Calculated properties

Cs₂O₆PoTe (Fm-3m)
functional: DFT (r2SCAN)
total spin moment: 0.00 μB per formula unit

CoNiCu₆ intermetallic (Cmmm)
functional: hybrid DFT (HSE06)
remark: another spin order may be lower
magnetic moment per formula unit: 2.78 μB